Calculated properties

When C10F8 [P21/c] is calculated with HSE06+D3(BJ) (remark: doubtful: it includes the strain energy of another functional's geometry), the ΔEf is -0.8 eV per atom.